First-principles data

Formula	Symmetry	System	Functional	Remark	Result	lab value
Ta3Mo2Rh	P4/mmm	-	r²SCAN	-	hull distance 32 meV/atom; cohesive energy 7.08 eV per atom; density of states at the Fermi energy 0.63 per eV per atom; bare linear specific-heat coefficient γ_b 9.00 mJ/(mol K²); ρ_calc 14.11 g cm⁻³; ΔE_f with SOC -0.323 eV per atom	-
Rh-Ni compound Rh3Ni	Pm-3m	(111) surface, 6.4 Å thick	PBEsol+DMFT	-	electronic specific heat coefficient 57.44 mJ/(mol K²)	-
Hf70Cu30 glass	-	-	r²SCAN	a learned potential made the glass	S_vib(300 K) 5.09 k_B per atom; ZPE 22.0 meV/atom	-
TiMoAs (titanium molybdenum arsenide)	P-62m	-	r²SCAN	-	hull distance 39 meV/atom; cohesive energy 5.06 eV per atom; density of states at the Fermi energy 0.35 per eV per atom; bare linear specific-heat coefficient γ_b 2.49 mJ/(mol K²); ρ_calc 7.82 g cm⁻³	-
Heusler HfPd2Al	Fm-3m	-	PBEsol+DMFT	-	electronic specific heat coefficient 5.240 mJ/(mol K²)	-
Ru-Au-Zn compound Ru2AuZn9	P4/mmm	-	r²SCAN	-	hull distance 30 meV/atom; cohesive energy 2.59 eV per atom; density of states at the Fermi energy 0.34 per eV per atom; bare linear specific-heat coefficient γ_b 9.6 mJ/(mol K²); ρ_calc 9.82 g cm⁻³; ΔE_f with SOC -0.150 eV per atom	-
Co5Al4Ge	P4/mmm	-	PBEsol+DMFT	-	electronic specific heat coefficient 25.14 mJ/(mol K²)	-
Sc-Co-Sn compound ScCo4Sn	F-43m	-	r²SCAN	-	hull distance 56 meV/atom; cohesive energy 4.55 eV per atom; density of states at the Fermi energy 0.94 per eV per atom; bare linear specific-heat coefficient γ_b 13.38 mJ/(mol K²); ρ_calc 7.96 g cm⁻³; ΔE_f with SOC -0.186 eV per atom	-
beta-B2O3	Cmc21	-	r²SCAN, quasi-harmonic to first order, at constant pressure, with the electrons' part, if any	-	constant-pressure heat capacity C_p at 300 K computed with the r2SCAN functional 56.5 J/(mol K)	B2O3 (α (hexagonal), P3121): heat capacity = 62.93 J/(mol K) (single crystal)
1T-niobium diselenide (NbSe2)	-	shear strain of +4.5% between the [0001] and [11-20] directions	PBEsol+DMFT	-	electronic specific heat coefficient 4.707 mJ/(mol K²)	unstrained NbSe2 (P63/mmc): Sommerfeld coefficient = 20.49 mJ/(mol K²)
ZrTiN2	P-6m2	-	PET-OMAD-S (machine-learned potential)	-	298.15 K entropy 65.16 J/(mol K)	-
La-Au compound LaAu6	C2/c	-	r²SCAN	-	hull distance 0.0 meV/atom; cohesive energy 3.98 eV per atom; density of states at the Fermi energy 0.35 per eV per atom; bare linear specific-heat coefficient γ_b 5.81 mJ/(mol K²); ρ_calc 15.58 g cm⁻³; ΔE_f with SOC -0.488 eV per atom	-